[r²SCAN] La2TaIr4Si3 (space group P-4m2, No. 115): plasma energy ħω_p = 2.38 eV, RMS Fermi velocity = 2.26 ×10⁵ m/s, interconnect figure of merit ρλ = 25.0 ×10⁻¹⁶ Ω m², lowest plasma frequency ωp = 1.28 eV, highest plasma frequency ωp in any direction = 2.78 eV, product of resistivity and electron mean free path along the most favourable axis = 19.6 ×10⁻¹⁶ Ω m²
[r²SCAN+rVV10] LaGa3O6 (space group Cmc2_1, No. 36): ρ_calc = 5.69 g/cm³, cohesive energy (E_coh) = 5.52 eV per atom
[r²SCAN] Co13Pt3 (space group P-6m2, No. 187): average phonon frequency of the Co atoms = 186 1/cm, average phonon frequency of the Pt atoms = 124 1/cm
[GGA-PBEsol] CuCd2GaO4 (space group I-42m, No. 121): magnetic moment = 0.02 Bohr magnetons per atom
[r²SCAN with HSE06 band edges] aluminium nitride (AlN), N-on-Al antisite, growth conditions giving the lowest defect formation energy (remark: further charges may be stable): ΔEf(q = -4) with the Fermi energy at the VBM = 25.09 eV
[GGA-PBEsol] Mo2CoNiGe2 (space group Pmc2_1, No. 26): formation energy = -0.23 eV per atom
[r²SCAN+rVV10 with HSE06 band edges] BiIn3Te6 (space group P2_1/m, No. 11), In monovacancy, 2e (0.46, 0.25, 0.66), under optimal growth conditions for forming this defect (remark: further charges may be stable): ΔEf(q = -3) with the Fermi energy at the VBM = 0.35 eV
[r²SCAN] Mg2Ir5GeB2 (space group P4/mbm, No. 127), neutral Ir monovacancy, 8j, frac. coords. 0.07 0.21 0.5, μ_Ir at the Ir-rich limit: formation energy before geometry optimization = 2.08 eV, net moment change = 0.0 Bohr magnetons
[r²SCAN+rVV10] Cs3OCl (space group Pnma): pressure coefficient of the band gap dE_g/dP = 222 meV/GPa, computed volumetric deformation potential of the energy gap = -4.27 eV, computed hydrostatic deformation potential of the lowest direct gap (dE/d ln V) = -4.30 eV, K = 19.2 GPa
[HSEsol] Co2GaGe (space group Fm-3m, No. 225): incompressibility = 177 GPa
[r²SCAN+rVV10] indium oxide bromide (InOBr) (space group Pmmn, No. 59), T = 600 K: a-axis lattice thermal conductivity = 3.2 W/m·K
[r²SCAN+U] Co2FeF6 (space group P4_2/mnm, No. 136): elastic tensor component C11 = 127 GPa, elastic tensor component C12 = 109 GPa, elastic tensor component C13 = 94.1 GPa, elastic tensor component C33 = 198 GPa, elastic tensor component C44 = 36.3 GPa, elastic tensor component C66 = 89.3 GPa
[r²SCAN] NbWMo4 (space group C2/m): interband ε2 at 0.5 eV = 39, interband ε2 at 0.75 eV = 22, interband ε2 at 1 eV = 25, interband ε2 at 1.25 eV = 30, interband ε2 at 1.5 eV = 31, interband ε2 at 2 eV = 27
[r²SCAN] ordered In0.5Ga0.5Se (space group C2/c, No. 15): formation energy = -0.59 eV per atom
[r²SCAN] MgSnTeO6 (space group P-31c, No. 163): average phonon frequency of the Mg atoms = 248 1/cm, average phonon frequency of the Sn atoms = 212 1/cm, average phonon frequency of the Te atoms = 261 1/cm, average phonon frequency of the O atoms = 482 1/cm
[r²SCAN+U] BaNiNpO6 (space group C2), at 300 K: frequency ω at which the normalized cumulative κL reaches 50% = 48 1/cm, frequency ω at which the normalized cumulative κL reaches 90% = 140 1/cm